First-principles data

formula, symmetry, system, theory, result
ZnHfF6, No. 225, -, r²SCAN shifted to the HSE06 gap, optical absorption edge at 10 μm⁻¹ (direct transitions only) 9.40 eV; direct-transition absorption coefficient α(589 nm) 0.00 per μm; photovoltaic efficiency limit of a 0.5 μm film from direct optical transitions 0.0 %
ZnSn3O4, No. 25, -, r²SCAN+rVV10, lowest ω_opt(Γ) (< 0 if imaginary) 71.83 cm-1
SnHg2ZnS4, No. 121, -, DFT-PBEsol, directional harmonic mean hole mass ⟨1/mh*⟩⁻¹ 0.593 m_e
AuSbO3, No. 12, Mössbauer signal from 121Sb nuclei, DFT-r2SCAN, δ(Sb) relative to InSb 7.41 mm/s; quadrupole coupling eQV_zz at the Sb site -3.33 mm/s; Sb-site Vzz 7.59 ×10²¹ V/m²; electric field gradient asymmetry η at the antimony nucleus 0.78